Computed values

Formula & Space group & Functional & Result \\
\hline
tetragonal Cs2RhF5 & P4/mmm, No. 123 & HSE & cell volume (Z = 1) 180.2 Å³ \\
cubic Y3Ga5O12 & Ia-3d, No. 230 & r²SCAN & unit cell volume (160 atoms) 1854 Å³ \\
cubic BaGd2O4 & Fd-3m, No. 227 & r²SCAN & volume of the unit cell 1026 Å³; number of formula units Z 8; volume per atom 18.33 Å³ \\
monoclinic Sc3Pd4Zn2 & C2/m, No. 12 & GGA-PBEsol & cell volume 295.4 Å³; number of atoms in the cell 18 \\
orthorhombic KMn2SnO6 & Ama2, No. 40 & r2SCAN+rVV10 & cell volume (40 atoms) 602.4 Å³; volume per atom 15.06 Å³ \\
MnGa2PbO6 & P-6m2 & SevenNet-0 (machine-learned potential) & conventional cell volume (Z = 1) 126.3 Å³ \\
orthorhombic GaAlPSb & P222_1, No. 17 & r²SCAN & unit cell volume (8 atoms) 196.0 Å³ \\
hexagonal Cs2TiGe3O9 & P6_3/m, No. 176 & r2SCANh & volume of the unit cell (30 atoms) 466.8 Å³ \\
CaScCo4 & F-43m & r²SCAN & unit cell volume 349.7 Å³; number of atoms in the cell 24; volume per atom 14.57 Å³ \\
Hf5Cd & P4/mmm & GGA-PBEsol & volume of the unit cell 127.3 Å³; number of atoms in the cell 6 \\
rhombohedral Ga5N3As2 & R3m, No. 160 & HSE & volume of the unit cell (hexagonal axes, Z = 3) 464.4 Å³ \\
orthorhombic MgBi2 & Cmcm, No. 63 & GGA-PBE & cell volume 346.3 Å³; number of atoms in the cell 12 \\